Calculated properties

1. Nb2Se3 [P21/m]: r²SCAN formation energy -1.00 eV per atom
2. Fe2TiGe [P4/mmm]: r²SCAN states at the Fermi level per eV per atom of its element (Fe 3d) 0.43, states at the Fermi level per eV per atom of its element (Ti 3d) 0.63, states at the Fermi level per eV per atom of its element (Ge 4s) 0.013, states at the Fermi level per eV per atom of its element (Ge 4p) 0.20
3. NbCsRb2O4 [I-42m, no. 121]: AM05 mean electronic relative permittivity 2.732, long-wavelength refractive index (mean over directions) 1.653, birefringence (extraordinary less ordinary index) -0.036
4. Li2TlCl3 [P-4m2]: PBEsol hole mass (harmonic mean over directions) 1.564 m_e, shear modulus (Hill average) 9.81 GPa, Young's modulus (Hill average) 26.26 GPa, elastic constant C11 44.34 GPa, elastic constant C12 14.81 GPa, elastic constant C13 21.96 GPa